Calculated properties

[r2SCAN] Sr2Fe2OS2F2 [No. 139], at 300 kelvin: frequency below which phonons contribute 50% of κL = 64 cm^-1, frequency below which phonons contribute 90% of κL = 245 cm^-1
[r2SCAN] MgZrPt2Sb2 [No. 122], at 300 kelvin: frequency below which phonons contribute 50% of κL = 46 cm^-1, frequency below which phonons contribute 90% of κL = 88 cm^-1
[r2SCAN] SrRu2O6 [No. 193], at 600 kelvin: frequency below which phonons contribute 50% of κL = 67 cm^-1, frequency below which phonons contribute 90% of κL = 258 cm^-1
[r2SCAN] Ba2CuO2F2 [No. 139], at 300 kelvin: frequency below which phonons contribute 50% of κL = 73 cm^-1, frequency below which phonons contribute 90% of κL = 271 cm^-1
[r2SCAN+rVV10] K2SrCeSe4 [No. 10], at 600 kelvin: frequency below which phonons contribute 50% of κL = 55 cm^-1, frequency below which phonons contribute 90% of κL = 117 cm^-1
[r2SCAN+rVV10] In2TeS2 [No. 109], at 300 kelvin: frequency below which phonons contribute 50% of κL = 22 cm^-1, frequency below which phonons contribute 90% of κL = 114 cm^-1
[r2SCAN+rVV10] BaSr2CaSb2O [No. 107], at 300 kelvin: frequency below which phonons contribute 50% of κL = 42 cm^-1, frequency below which phonons contribute 90% of κL = 130 cm^-1
[r2SCAN+U] β-NaFeO2, at 300 kelvin: frequency below which phonons contribute 50% of κL = 64 cm^-1, frequency below which phonons contribute 90% of κL = 178 cm^-1
[r2SCAN+U] spinel CoFe2O4 [No. 227], at 300 kelvin: frequency below which phonons contribute 50% of κL = 61 cm^-1, frequency below which phonons contribute 90% of κL = 154 cm^-1
[r2SCAN] defect chalcopyrite ZnGa2Se4 [I-4], at 300 K: frequency below which phonons contribute 50% of κL = 41 cm^-1, frequency below which phonons contribute 90% of κL = 74 cm^-1
[r2SCAN] BaZr3O4F6 [No. 225], at 300 kelvin: frequency below which phonons contribute 50% of κL = 67 cm^-1, frequency below which phonons contribute 90% of κL = 212 cm^-1
[r2SCAN+rVV10] BaAgBiS3 [No. 11], at 300 kelvin: frequency below which phonons contribute 50% of κL = 27 cm^-1, frequency below which phonons contribute 90% of κL = 95 cm^-1
[r2SCAN] Nb2C [No. 164], at 600 kelvin: frequency below which phonons contribute 50% of κL = 162 cm^-1, frequency below which phonons contribute 90% of κL = 223 cm^-1
[r2SCAN] Mg2C [Fm-3m], at 600 K: frequency below which phonons contribute 50% of κL = 179 cm^-1, frequency below which phonons contribute 90% of κL = 349 cm^-1
[r2SCAN] Cu2AlBS4 [No. 82], at 600 kelvin: frequency below which phonons contribute 50% of κL = 42 cm^-1, frequency below which phonons contribute 90% of κL = 79 cm^-1
[r2SCAN] LiBiPd2O4 [No. 129], at 300 kelvin: frequency below which phonons contribute 50% of κL = 39 cm^-1, frequency below which phonons contribute 90% of κL = 140 cm^-1
[r2SCAN] MgSc2O4 [No. 227], at 300 kelvin: frequency below which phonons contribute 50% of κL = 84 cm^-1, frequency below which phonons contribute 90% of κL = 219 cm^-1
[r2SCAN+U] MnInO3 [P63cm], at 600 K: frequency below which phonons contribute 50% of κL = 61 cm^-1, frequency below which phonons contribute 90% of κL = 223 cm^-1
[r2SCAN] ScZr3F15 [No. 167], at 300 kelvin: frequency below which phonons contribute 50% of κL = 74 cm^-1, frequency below which phonons contribute 90% of κL = 214 cm^-1
[r2SCAN] MgNb2O6 [No. 14], at 300 kelvin: frequency below which phonons contribute 50% of κL = 71 cm^-1, frequency below which phonons contribute 90% of κL = 234 cm^-1
[r2SCAN+rVV10] Ba2MgSbAs [No. 36], at 600 kelvin: frequency below which phonons contribute 50% of κL = 28 cm^-1, frequency below which phonons contribute 90% of κL = 75 cm^-1
[r2SCAN+U] Ba2CrTaO6 [No. 225], at 300 kelvin: frequency below which phonons contribute 50% of κL = 76 cm^-1, frequency below which phonons contribute 90% of κL = 277 cm^-1
[r2SCAN] WZ AlAs, at 600 kelvin: frequency below which phonons contribute 50% of κL = 78 cm^-1, frequency below which phonons contribute 90% of κL = 124 cm^-1
[r2SCAN+rVV10] Mo2TeSeS2 [P3m1], at 600 K: frequency below which phonons contribute 50% of κL = 88 cm^-1, frequency below which phonons contribute 90% of κL = 153 cm^-1
[r2SCAN+rVV10] MgZnTe2 [Pmn21], at 300 K: frequency below which phonons contribute 50% of κL = 31 cm^-1, frequency below which phonons contribute 90% of κL = 70 cm^-1
[r2SCAN] PtTiO4 [No. 109], at 600 kelvin: frequency below which phonons contribute 50% of κL = 77 cm^-1, frequency below which phonons contribute 90% of κL = 185 cm^-1
[r2SCAN] CaSnO3 [Pnma], at 300 K: frequency below which phonons contribute 50% of κL = 77 cm^-1, frequency below which phonons contribute 90% of κL = 270 cm^-1
[r2SCAN+rVV10] Cd4ZnSe5 [R3m], at 300 K: frequency below which phonons contribute 50% of κL = 29 cm^-1, frequency below which phonons contribute 90% of κL = 71 cm^-1
[r2SCAN] TmAgSe2 [No. 19], at 300 kelvin: frequency below which phonons contribute 50% of κL = 21 cm^-1, frequency below which phonons contribute 90% of κL = 77 cm^-1
[r2SCAN+U] Fe3(BO3)F3 [No. 176], at 300 kelvin: frequency below which phonons contribute 50% of κL = 63 cm^-1, frequency below which phonons contribute 90% of κL = 173 cm^-1